Calculated properties

r²SCAN + SOC gives Sr2Cu2S3 (C2/m) (remark: The undoped crystal's own electrons and holes change the coefficient by 10 μV/K or more up to 10¹⁸ per cm³ at 900 K, and the second set's often at heavier doping and lower temperature too. Those values hang on the gap, and on giving electrons and holes the same relaxation time. r2SCAN usually makes a gap too narrow. HSE06 gives these bands a gap of 1.84 eV) an undoped conductivity σ divided by scattering time τ at 600 K of 0.00046 ×10¹⁸ per Ω m s and an undoped conductivity σ divided by scattering time τ at 900 K of 0.024 ×10¹⁸ per Ω m s.
HSE06 + SOC gives ZnTe (P6422) an undoped conductivity σ divided by scattering time τ at 900 K of 0.0024 ×10¹⁸ per Ω m s.
r²SCAN + SOC predicts that 6R-CaGe2 (R-3m) (remark: The undoped crystal's own electrons and holes change the coefficient by 10 μV/K or more up to 10²⁰ per cm³ at 300 K, up to 10²⁰ at 600 K and up to 10²⁰ at 900 K, and the second set's often at heavier doping and lower temperature too. Those values, of which some even have their sign reversed, hang on the overlap, and on giving electrons and holes the same relaxation time. r2SCAN can close a real gap. HSE06 gives these bands no gap) has an undoped conductivity σ divided by scattering time τ at 300 K of 44 ×10¹⁸ per Ω m s, an undoped conductivity σ divided by scattering time τ at 600 K of 46 ×10¹⁸ per Ω m s and an undoped conductivity σ divided by scattering time τ at 900 K of 49 ×10¹⁸ per Ω m s.
hybrid DFT (HSE06) gives NdPdAs (P6_3/mmc) an intrinsic electrical conductivity in the a direction divided by the relaxation time at 300 K of 91 ×10¹⁸ per Ω m s, an intrinsic electrical conductivity in the a direction divided by the relaxation time at 600 K of 96 ×10¹⁸ per Ω m s, an intrinsic electrical conductivity in the a direction divided by the relaxation time at 900 K of 110 ×10¹⁸ per Ω m s, a relaxation-time-normalized electrical conductivity of the undoped crystal parallel to the c axis at 300 K of 30 ×10¹⁸ per Ω m s, a relaxation-time-normalized electrical conductivity of the undoped crystal parallel to the c axis at 600 K of 35 ×10¹⁸ per Ω m s and a relaxation-time-normalized electrical conductivity of the undoped crystal parallel to the c axis at 900 K of 40 ×10¹⁸ per Ω m s.
r²SCAN + SOC gives AuInO2 (R-3m) (remark: The undoped crystal's own electrons and holes change the coefficient by 10 μV/K or more up to 10¹⁸ per cm³ at 300 K, up to 10²⁰ at 600 K and up to 10²⁰ at 900 K, and the second set's often at heavier doping and lower temperature too. Those values hang on the gap, and on giving electrons and holes the same relaxation time. r2SCAN usually makes a gap too narrow. HSE06 gives these bands a gap of 0.95 eV) an intrinsic electrical conductivity in the a direction divided by the relaxation time at 300 K of 0.084 ×10¹⁸ per Ω m s, an intrinsic electrical conductivity in the a direction divided by the relaxation time at 600 K of 1.5 ×10¹⁸ per Ω m s, an intrinsic electrical conductivity in the a direction divided by the relaxation time at 900 K of 4.8 ×10¹⁸ per Ω m s, a relaxation-time-normalized electrical conductivity of the undoped crystal parallel to the c axis at 300 K of 0.047 ×10¹⁸ per Ω m s, a relaxation-time-normalized electrical conductivity of the undoped crystal parallel to the c axis at 600 K of 0.91 ×10¹⁸ per Ω m s and a relaxation-time-normalized electrical conductivity of the undoped crystal parallel to the c axis at 900 K of 3.0 ×10¹⁸ per Ω m s.
r²SCAN + SOC predicts that Ca2Bi2O7 (Imma) (remark: The undoped crystal's own electrons and holes change the coefficient by 10 μV/K or more up to 10¹⁹ per cm³ at 900 K, and the second set's often at heavier doping and lower temperature too. Those values, of which some even have their sign reversed, hang on the gap, and on giving electrons and holes the same relaxation time. r2SCAN usually makes a gap too narrow. HSE06 gives these bands a gap of 1.93 eV) has an undoped conductivity σ divided by scattering time τ at 600 K of 0.00058 ×10¹⁸ per Ω m s and an undoped conductivity σ divided by scattering time τ at 900 K of 0.029 ×10¹⁸ per Ω m s.
HSE06 + SOC predicts that Zn2TeSe (P3m1) has an undoped conductivity σ divided by scattering time τ at 600 K of 2e-05 ×10¹⁸ per Ω m s and an undoped conductivity σ divided by scattering time τ at 900 K of 0.0019 ×10¹⁸ per Ω m s.
HSE06 + SOC gives AgAs2 (P21/c) an undoped conductivity σ divided by scattering time τ at 600 K of 0.00081 ×10¹⁸ per Ω m s and an undoped conductivity σ divided by scattering time τ at 900 K of 0.039 ×10¹⁸ per Ω m s.
r²SCAN + SOC gives BaIn2As2 (P2/m) (remark: The undoped crystal's own electrons and holes change the coefficient by 10 μV/K or more up to 10¹⁸ per cm³ at 600 K and up to 10¹⁹ at 900 K, and the second set's often at heavier doping and lower temperature too. Those values hang on the gap, and on giving electrons and holes the same relaxation time. r2SCAN usually makes a gap too narrow. HSE06 gives these bands a gap of 0.67 eV) an undoped conductivity σ divided by scattering time τ at 300 K of 7e-05 ×10¹⁸ per Ω m s, an undoped conductivity σ divided by scattering time τ at 600 K of 0.023 ×10¹⁸ per Ω m s and an undoped conductivity σ divided by scattering time τ at 900 K of 0.19 ×10¹⁸ per Ω m s.
HSE06 + SOC predicts that WMoSe4 (P-3m1) has an intrinsic electrical conductivity in the a direction divided by the relaxation time at 900 K of 0.0056 ×10¹⁸ per Ω m s.
HSE06 + SOC gives YScN2 (P4/mmm) an intrinsic electrical conductivity in the a direction divided by the relaxation time at 600 K of 0.00069 ×10¹⁸ per Ω m s, an intrinsic electrical conductivity in the a direction divided by the relaxation time at 900 K of 0.030 ×10¹⁸ per Ω m s, a relaxation-time-normalized electrical conductivity of the undoped crystal parallel to the c axis at 600 K of 0.00072 ×10¹⁸ per Ω m s and a relaxation-time-normalized electrical conductivity of the undoped crystal parallel to the c axis at 900 K of 0.032 ×10¹⁸ per Ω m s.
HSE06 + SOC predicts that CaSn5Se6 (C2/m) has an undoped conductivity σ divided by scattering time τ at 300 K of 0.00089 ×10¹⁸ per Ω m s, an undoped conductivity σ divided by scattering time τ at 600 K of 0.099 ×10¹⁸ per Ω m s and an undoped conductivity σ divided by scattering time τ at 900 K of 0.72 ×10¹⁸ per Ω m s.
r²SCAN + SOC gives ZrS3 (P2_1/m) an undoped conductivity σ divided by scattering time τ at 900 K of 0.0015 ×10¹⁸ per Ω m s.
r²SCAN + SOC gives Ag2CuAsO4 (P1) (remark: The undoped crystal's own electrons and holes change the coefficient by 10 μV/K or more up to 10¹⁸ per cm³ at 300 K, up to 10²⁰ at 600 K and up to 10²¹ at 900 K, and the second set's often at heavier doping and lower temperature too. Those values, of which some even have their sign reversed, hang on the gap, and on giving electrons and holes the same relaxation time. r2SCAN usually makes a gap too narrow. HSE06 gives these bands a gap of 1.07 eV) an undoped σ/τ along the least conducting axis at 300 K of 0.0038 ×10¹⁸ per Ω m s, an undoped σ/τ along the least conducting axis at 600 K of 0.24 ×10¹⁸ per Ω m s and an undoped σ/τ along the least conducting axis at 900 K of 1.3 ×10¹⁸ per Ω m s.
HSE06 + SOC predicts that NiN2Se2 (C2/m) has a conductivity-to-relaxation-time ratio (undoped, most conductive direction, 300 K) of 0.037 ×10¹⁸ per Ω m s, a conductivity-to-relaxation-time ratio (undoped, most conductive direction, 600 K) of 1.6 ×10¹⁸ per Ω m s, a conductivity-to-relaxation-time ratio (undoped, most conductive direction, 900 K) of 6.1 ×10¹⁸ per Ω m s, a relaxation-time-normalized conductivity at 300 K (undoped, second-highest principal value) of 0.036 ×10¹⁸ per Ω m s, a relaxation-time-normalized conductivity at 600 K (undoped, second-highest principal value) of 1.5 ×10¹⁸ per Ω m s and a relaxation-time-normalized conductivity at 900 K (undoped, second-highest principal value) of 5.8 ×10¹⁸ per Ω m s.
r²SCAN + SOC gives MoAlB MAB phase (Cmcm) (remark: The undoped crystal's own electrons and holes change the coefficient by 10 μV/K or more up to 10²¹ per cm³ at 300 K, up to 10²¹ at 600 K and up to 10²¹ at 900 K, and the second set's often at heavier doping and lower temperature too. Those values, of which some even have their sign reversed, hang on the overlap, and on giving electrons and holes the same relaxation time. r2SCAN can close a real gap. HSE06 gives these bands no gap) an undoped conductivity σ divided by scattering time τ at 300 K of 190 ×10¹⁸ per Ω m s, an undoped conductivity σ divided by scattering time τ at 600 K of 190 ×10¹⁸ per Ω m s and an undoped conductivity σ divided by scattering time τ at 900 K of 190 ×10¹⁸ per Ω m s.
HSE06 + SOC predicts that Pd2As (Cmc2_1) has a relaxation-time-normalized electrical conductivity of the undoped crystal parallel to the c axis at 300 K of 190 ×10¹⁸ per Ω m s, a relaxation-time-normalized electrical conductivity of the undoped crystal parallel to the c axis at 600 K of 190 ×10¹⁸ per Ω m s and a relaxation-time-normalized electrical conductivity of the undoped crystal parallel to the c axis at 900 K of 190 ×10¹⁸ per Ω m s.
HSE06 + SOC gives CuNb3O8 (P2_1/c) a conductivity-to-relaxation-time ratio (undoped, most conductive direction, 900 K) of 0.00019 ×10¹⁸ per Ω m s.
r²SCAN + SOC predicts that BiSe2 (C2/m) (remark: The undoped crystal's own electrons and holes change the coefficient by 10 μV/K or more up to 10¹⁹ per cm³ at 600 K and up to 10²⁰ at 900 K, and the second set's often at heavier doping and lower temperature too. Those values, of which some even have their sign reversed, hang on the gap, and on giving electrons and holes the same relaxation time. r2SCAN usually makes a gap too narrow. HSE06 gives these bands a gap of 0.45 eV) has an undoped σ/τ along the least conducting axis at 300 K of 0.0018 ×10¹⁸ per Ω m s, an undoped σ/τ along the least conducting axis at 600 K of 0.13 ×10¹⁸ per Ω m s and an undoped σ/τ along the least conducting axis at 900 K of 0.75 ×10¹⁸ per Ω m s.
r²SCAN + SOC predicts that Sr2HfS4 (Pbam) has an undoped conductivity σ divided by scattering time τ at 900 K of 7.6e-05 ×10¹⁸ per Ω m s.
r²SCAN + SOC gives AuInSnSe3 (Cmcm) (remark: The undoped crystal's own electrons and holes change the coefficient by 10 μV/K or more up to 10¹⁹ per cm³ at 600 K and up to 10¹⁹ at 900 K, and the second set's often at heavier doping and lower temperature too. Those values hang on the gap, and on giving electrons and holes the same relaxation time. r2SCAN usually makes a gap too narrow. HSE06 gives these bands a gap of 0.63 eV) a relaxation-time-normalized electrical conductivity of the undoped crystal parallel to the c axis at 300 K of 0.0025 ×10¹⁸ per Ω m s, a relaxation-time-normalized electrical conductivity of the undoped crystal parallel to the c axis at 600 K of 0.20 ×10¹⁸ per Ω m s and a relaxation-time-normalized electrical conductivity of the undoped crystal parallel to the c axis at 900 K of 1.1 ×10¹⁸ per Ω m s.
HSE06 + SOC predicts that monoclinic Ag2CO3 has an undoped conductivity σ divided by scattering time τ at 900 K of 8.4e-05 ×10¹⁸ per Ω m s.
HSE06 + SOC gives Ba2Bi2S5 (C2/m) a conductivity-to-relaxation-time ratio (undoped, most conductive direction, 600 K) of 5.6e-05 ×10¹⁸ per Ω m s, a conductivity-to-relaxation-time ratio (undoped, most conductive direction, 900 K) of 0.0072 ×10¹⁸ per Ω m s, a relaxation-time-normalized conductivity at 600 K (undoped, second-highest principal value) of 5.4e-05 ×10¹⁸ per Ω m s, a relaxation-time-normalized conductivity at 900 K (undoped, second-highest principal value) of 0.0060 ×10¹⁸ per Ω m s, an undoped σ/τ along the least conducting axis at 600 K of 8.4e-06 ×10¹⁸ per Ω m s and an undoped σ/τ along the least conducting axis at 900 K of 0.0012 ×10¹⁸ per Ω m s.
HSE06 + SOC gives Cu2MoSe4 (I-42m) an intrinsic electrical conductivity in the a direction divided by the relaxation time at 900 K of 0.0012 ×10¹⁸ per Ω m s and a relaxation-time-normalized electrical conductivity of the undoped crystal parallel to the c axis at 900 K of 0.00060 ×10¹⁸ per Ω m s.
r²SCAN + SOC gives LaAs2P3 (P21/m) (remark: The undoped crystal's own electrons and holes change the coefficient by 10 μV/K or more up to 10²⁰ per cm³ at 300 K, up to 10²⁰ at 600 K and up to 10²⁰ at 900 K, and the second set's often at heavier doping and lower temperature too. Those values, of which some even have their sign reversed, hang on the overlap, and on giving electrons and holes the same relaxation time. r2SCAN can close a real gap. HSE06 gives these bands a gap of 0.09 eV) a conductivity-to-relaxation-time ratio (undoped, most conductive direction, 300 K) of 6.2 ×10¹⁸ per Ω m s, a conductivity-to-relaxation-time ratio (undoped, most conductive direction, 600 K) of 12 ×10¹⁸ per Ω m s, a conductivity-to-relaxation-time ratio (undoped, most conductive direction, 900 K) of 19 ×10¹⁸ per Ω m s, a relaxation-time-normalized conductivity at 300 K (undoped, second-highest principal value) of 6.0 ×10¹⁸ per Ω m s, a relaxation-time-normalized conductivity at 600 K (undoped, second-highest principal value) of 11 ×10¹⁸ per Ω m s and a relaxation-time-normalized conductivity at 900 K (undoped, second-highest principal value) of 17 ×10¹⁸ per Ω m s.
r²SCAN + SOC predicts that CaSc2S4 (Pnma) has an undoped conductivity σ divided by scattering time τ at 900 K of 0.00023 ×10¹⁸ per Ω m s.
r²SCAN + SOC gives CuTaO3 (R-3) (remark: The undoped crystal's own electrons and holes change the coefficient by 10 μV/K or more up to 10¹⁸ per cm³ at 900 K, and the second set's often at heavier doping and lower temperature too. Those values hang on the gap, and on giving electrons and holes the same relaxation time. r2SCAN usually makes a gap too narrow. HSE06 gives these bands a gap of 2.93 eV; The holes are so heavy that they may hop rather than move in bands, which the calculation assumes) an intrinsic electrical conductivity in the a direction divided by the relaxation time at 900 K of 0.0018 ×10¹⁸ per Ω m s and a relaxation-time-normalized electrical conductivity of the undoped crystal parallel to the c axis at 900 K of 0.00074 ×10¹⁸ per Ω m s.
r²SCAN + SOC gives Ba2HfTe2S2 (I4/mmm) (remark: The undoped crystal's own electrons and holes change the coefficient by 10 μV/K or more up to 10¹⁸ per cm³ at 300 K, up to 10¹⁹ at 600 K and up to 10²⁰ at 900 K, and the second set's often at heavier doping and lower temperature too. Those values, of which some even have their sign reversed, hang on the gap, and on giving electrons and holes the same relaxation time. r2SCAN usually makes a gap too narrow. HSE06 gives these bands a gap of 0.56 eV) an intrinsic electrical conductivity in the a direction divided by the relaxation time at 300 K of 0.017 ×10¹⁸ per Ω m s, an intrinsic electrical conductivity in the a direction divided by the relaxation time at 600 K of 0.50 ×10¹⁸ per Ω m s, an intrinsic electrical conductivity in the a direction divided by the relaxation time at 900 K of 2.0 ×10¹⁸ per Ω m s, a relaxation-time-normalized electrical conductivity of the undoped crystal parallel to the c axis at 300 K of 0.010 ×10¹⁸ per Ω m s, a relaxation-time-normalized electrical conductivity of the undoped crystal parallel to the c axis at 600 K of 0.25 ×10¹⁸ per Ω m s and a relaxation-time-normalized electrical conductivity of the undoped crystal parallel to the c axis at 900 K of 0.81 ×10¹⁸ per Ω m s.
r²SCAN + SOC predicts that B2 RuSi (remark: The undoped crystal's own electrons and holes change the coefficient by 10 μV/K or more up to 10²⁰ per cm³ at 300 K, up to 10²¹ at 600 K and up to 10²¹ at 900 K, and the second set's often at heavier doping and lower temperature too. Those values, of which some even have their sign reversed, hang on the overlap, and on giving electrons and holes the same relaxation time. HSE06 gives these bands no gap) has an undoped conductivity σ divided by scattering time τ at 300 K of 610 ×10¹⁸ per Ω m s, an undoped conductivity σ divided by scattering time τ at 600 K of 620 ×10¹⁸ per Ω m s and an undoped conductivity σ divided by scattering time τ at 900 K of 630 ×10¹⁸ per Ω m s.
r²SCAN + SOC gives NbFeP (Pnma) (remark: The undoped crystal's own electrons and holes change the coefficient by 10 μV/K or more up to 10²¹ per cm³ at 300 K, up to 10²¹ at 600 K and up to 10²¹ at 900 K, and the second set's often at heavier doping and lower temperature too. Those values, of which some even have their sign reversed, hang on the overlap, and on giving electrons and holes the same relaxation time. r2SCAN can close a real gap) an intrinsic electrical conductivity in the a direction divided by the relaxation time at 300 K of 49 ×10¹⁸ per Ω m s, an intrinsic electrical conductivity in the a direction divided by the relaxation time at 600 K of 48 ×10¹⁸ per Ω m s, an intrinsic electrical conductivity in the a direction divided by the relaxation time at 900 K of 47 ×10¹⁸ per Ω m s, an intrinsic σ/τ along b at 300 K of 83 ×10¹⁸ per Ω m s, an intrinsic σ/τ along b at 600 K of 84 ×10¹⁸ per Ω m s and an intrinsic σ/τ along b at 900 K of 88 ×10¹⁸ per Ω m s.
r²SCAN + SOC gives LiSr2Si3 (Fddd) (remark: The undoped crystal's own electrons and holes change the coefficient by 10 μV/K or more up to 10²⁰ per cm³ at 300 K, up to 10²⁰ at 600 K and up to 10²¹ at 900 K, and the second set's often at heavier doping and lower temperature too. Those values, of which some even have their sign reversed, hang on the gap, and on giving electrons and holes the same relaxation time. r2SCAN usually makes a gap too narrow. HSE06 gives these bands no gap) an intrinsic electrical conductivity in the a direction divided by the relaxation time at 300 K of 2.0 ×10¹⁸ per Ω m s, an intrinsic electrical conductivity in the a direction divided by the relaxation time at 600 K of 6.7 ×10¹⁸ per Ω m s, an intrinsic electrical conductivity in the a direction divided by the relaxation time at 900 K of 12 ×10¹⁸ per Ω m s, an intrinsic σ/τ along b at 300 K of 3.4 ×10¹⁸ per Ω m s, an intrinsic σ/τ along b at 600 K of 10 ×10¹⁸ per Ω m s and an intrinsic σ/τ along b at 900 K of 18 ×10¹⁸ per Ω m s.
r²SCAN + SOC gives ZrGeTeSe3 (Cmc2_1) (remark: The undoped crystal's own electrons and holes change the coefficient by 10 μV/K or more up to 10¹⁸ per cm³ at 600 K and up to 10¹⁹ at 900 K, and the second set's often at heavier doping and lower temperature too. Those values hang on the gap, and on giving electrons and holes the same relaxation time. r2SCAN usually makes a gap too narrow. HSE06 gives these bands a gap of 0.86 eV) a relaxation-time-normalized electrical conductivity of the undoped crystal parallel to the c axis at 300 K of 5.2e-05 ×10¹⁸ per Ω m s, a relaxation-time-normalized electrical conductivity of the undoped crystal parallel to the c axis at 600 K of 0.028 ×10¹⁸ per Ω m s and a relaxation-time-normalized electrical conductivity of the undoped crystal parallel to the c axis at 900 K of 0.28 ×10¹⁸ per Ω m s.